Calculated properties

compound, space group, functional, remark, result
MnAlN2, I-42d, r²SCAN, the magnetic order is undecided, net moment 0.00 μB/formula unit
O9 Pb3 Tm4, R3, r²SCAN, 4f moments left out, net magnetic moment 0.00 μB per formula unit
Cu1 Fe2 Ru1 Si4 Sr2, C222, LDA, another spin order may be lower, net magnetic moment 2.68 μB per formula unit
I3 Pb1 Rb1, Pnma, r2SCAN+rVV10, -, magnetic moment 0.00 μB per formula unit
In2 Np1 O8 Sb1, Cmmm, r²SCAN, -, magnetic moment per formula unit 0.00 μB
Cd6 K2 Sn3, P-62m, r2SCAN+rVV10, -, magnetic moment per formula unit 0.00 μB
NdSeF, P4/nmm, r²SCAN, other calculations of this phase find no net moment, net magnetic moment 3.0 μB per formula unit
Cr3 Fe2 Ir4, Immm, r²SCAN, not the ground state; doubtful: two programs disagree under PBEsol, magnetic moment 7.31 μB per formula unit